Simulation summary

* Pd5V (space group Cmmm): BEEF-vdW net spin moment 0.2 μB per atom
* BiCeTe (space group P4/nmm), under biaxial strain of -4.5% in the (100) plane: HSEsol net spin moment 0.3 μB per atom
* CrMnRb2S4 (space group Fddd): r2SCAN+rVV10 net spin moment 0.0 μB per atom
* AsCaSc3Se3 (space group Pm-3m): r2SCAN net spin moment 0.0 μB per atom
* cubic HfO2 (space group Fm-3m): r2SCAN net spin moment 0.0 μB per atom
* PdBi2 (space group I4/mmm): optB86b-vdW net spin moment 0.0 μB per atom
* Cl6CsPuV (space group P312): r2SCAN+U+rVV10 net spin moment 0.2 μB per atom
* GeMg2N4Sn (space group Pmn2_1): r2SCAN net spin moment 0.0 μB per atom
* SbZr2 (space group P6_3/mmc): r2SCAN net spin moment 0.0 μB per atom
* CeTe3 (space group Cmcm): BLYP (remark: it relaxed far from the starting structure) net spin moment 0.2 μB per atom
* P2RbS7V (space group C2): r2SCAN+rVV10 net spin moment 0.0 μB per atom
* CdMnO6Pu (space group P-31c): r2SCAN+U net spin moment 0.6 μB per atom
* rutile vanadium dioxide, biaxially strained by +1.5% in the (110) plane, cell otherwise fixed: r2SCAN net spin moment 0.3 μB per atom
* Ca2Ga2O5 (space group Ima2): r2SCAN net spin moment 0.0 μB per atom
* CoPd6Au (space group P4/mmm): r2SCAN net spin moment 0.5 μB per atom
* wurtzite AlN (space group P63mc): LDA net spin moment 0.0 μB per atom